{"compound": "BeLiVO4", "space_group": "I-4", "system": "+1.5% biaxial strain in the (100) plane", "method": "optB88-vdW", "energy relative to the unstrained cell [meV/atom]": 1.386, "mean in-plane stress, positive in tension [GPa]": 1.787}
{"compound": "NiAgCu12Ge2", "space_group": "Imm2", "system": "-2.4% biaxial strain in the (001) plane", "method": "PET-OMat-S (machine-learned potential)", "energy relative to the unstrained cell [meV/atom]": 8.143, "mean in-plane stress, positive in tension [GPa]": -4.598}
{"compound": "IrIn2BiO8", "space_group": "Cmmm", "system": "+1.6% biaxial strain in the (001) plane", "method": "r2SCAN", "remark": "doubtful", "energy relative to the unstrained cell [meV/atom]": 4.965}
{"compound": "SnCl2", "space_group": "C2/m", "system": "+2.4% biaxial strain in the (100) plane, other dimensions held", "method": "rVV10", "energy relative to the unstrained cell [meV/atom]": 5.504, "mean in-plane stress, positive in tension [GPa]": 1.253}